Computed values

trigonal CaMgS2O8 in P-3m1, Mg-site Au (Au_{Mg}), substitution level 1/6
functional: r2SCAN+rVV10
remark: doubtful: it includes the strain energy of another functional's geometry
energy of substitution: 9.25 eV

La_Ni substitutional defect at the interface between NiSi(100) and Si(111), 1.3·10¹⁴ at./cm²
functional: HSE06
remark: another sort of site lies lower; the contact is strongly strained; an idealized interface; the same calculation in r2SCAN failed its lab check
E_rel (substitutional, Si atomic layer 2, main interface site = 0): -0.86 eV
relative defect energy of X_Ni in the interface, referred to the main interface site: -0.02 eV
site energy w.r.t. the main interface site (substituting for Ni, 4th NiSi atomic layer): 0.00 eV
E_rel (Ni site, NiSi interior, main interface site = 0): 2.43 eV

BPO4(100) (I-4)/TiO2(110) (P4_2/mnm) heterostructure
functional: r2SCAN+rVV10 with HSE06 band edges
valence-band edge of BPO4 above that of TiO2: -1.16 eV
conduction-band edge of BPO4 above that of TiO2: 5.11 eV

trigonal silver gallate in P3m1
functional: HSE06
electron effective mass: 0.27 m_0

K2CeNpN4 in P2/m
functional: r2SCAN
net spin moment: 0.00 μ_B/atom

monoclinic Y8IrCu2 in C2/m
functional: r2SCAN
Vzz at the Cu nucleus: -4.24 ×10²¹ V/m²
η of the EFG at Cu: 0.62
unsigned quadrupole coupling constant (QCC) of Cu: 22.6 MHz
highest Cu NQR frequency: 12.0 MHz

Cs3Ce2BiTe6 in C2/m
functional: r2SCAN+rVV10
Bader partial charge averaged over Cs sites: 0.76 e
Bader partial charge averaged over Ce sites: 1.72 e
Bader partial charge averaged over Bi sites: 0.92 e
Bader partial charge averaged over Te sites: -1.10 e

orthorhombic ScMgAg4 in Cmmm
functional: r2SCAN
B0: 89 GPa